Q: What does r²SCAN give for NaAc(SO4)2 (P-1)?
A: The energy above hull is 0.0 meV/atom, the cohesive energy is 5.05 eV/atom, the density is 4.61 g/cm³ and the formation energy with spin-orbit coupling is -2.283 eV/atom.

Task: estimate the r²SCAN result for NaCu2AsS4 (I-42m).
Answer: nearest neighbours (As–S) 2.21 Å, nearest neighbours (Cu–S) 2.32 Å and nearest neighbours (Na–S) 2.70 Å

Task: estimate the r²SCAN result for Ta2CoIrGe2 (Pm).
Answer: mean Bader basin volume (Ta) 14.4 Å³, mean Bader basin volume (Co) 14.4 Å³, mean Bader basin volume (Ir) 22.0 Å³ and mean Bader basin volume (Ge) 17.0 Å³

Task: estimate the r2SCAN+rVV10 result for KTmMnTe3 (Cmcm).
Answer: formation energy -1.27 eV per atom